## potassium lithium beryllium fluoride KLiBeF4 (No. 173)
r2SCAN0 results
calculated band gap: 10.5 eV

## SnSiO4 (No. 109)
DFT-PBEsol results
transverse speed of sound in a polycrystal: 4.042 km/s
elastic Debye temperature: 623.8 K

## Li-Sn compound LiSn (No. 123)
DFT-PBEsol results
density: 5.16 g/cm³
states at Fermi level: 0.32 per eV per atom

## Cu2GeO4 (No. 12)
DFT (r2SCAN) results
net moment: 0.0 μB per atom